1. MoCu₂Se₄ [P4̄2m], Mo interstitial: r²SCAN+rVV10 with HSE06 band edges zero phonon line (hole capture at charge 0) 0.82 eV, relaxation energy (hole capture at charge 0) 0.10 eV, mean phonon energy (hole capture at charge 0) 22 meV, lower bound on the Huang Rhys factor (hole capture at charge 0) 4.6, classical barrier to nonradiative capture (hole capture at charge 0) 1.31 eV, emission peak if radiative (hole capture at charge 0) 0.72 eV
2. AlAuCu₂ [I4/mmm]: r2SCAN volume 13.6 Å³ per atom
3. AlAu₂Sr [Pnma]: r2SCAN permittivity at 633 nm (ε1) -7.9, permittivity at 633 nm (ε2) 15
4. Sn₃MoS₆Se₂ [C2/m]: PBEsol lowest optical phonon at the zone centre (negative if imaginary) -70.28 cm⁻¹
5. IrCoFe₆ [Cmmm]: r²SCAN with spin–orbit coupling spin magnetisation 2.31 T
6. Tl4SiGeS10 [P1], on the lattice of In4SiGeS10: PBEsol (remark: doubtful) hole mass (harmonic mean over directions) 0.639 m_e
7. AlZn₂AgTe₄ [I4̄2m]: AMSET without the carriers' screening of phonons (r²SCAN's bands fitted to HSE06's, with spin-orbit coupling) share of polar phonons in the pure crystal's scattering of holes at 600 K 94 %, ratio of the best axis's peak power factor with holes at 600 K by AMSET to the worst axis's at that doping 1.0, peak power factor with holes at 600 K by AMSET along the best axis 15.1 μW/(cm K²), conductivity with 10¹⁹ holes per cm³ at 600 K by AMSET 45 S/cm, mobility with 10¹⁹ holes per cm³ at 600 K by AMSET 28 cm²/(V s)
8. Zr8VSn2 [Immm]: r2SCAN bulk modulus 98 GPa